First-principles data

- Ba5Al5Sn (#187): r²SCAN superconducting critical temperature Tc at μ* = 0.10 0.00 K, superconducting critical temperature Tc at μ* = 0.16 0.00 K
- MgSiAs2 (#33): r²SCAN crystallographic density Dx 3.572 g/cm³, avg. NN distance rNN 2.410 angstrom, length of lattice vector a 6.851 angstrom, length of lattice vector b 8.306 angstrom, unit-cell edge length c 6.608 angstrom, average distance from the As site to its 2 nearest neighbors 2.360 angstrom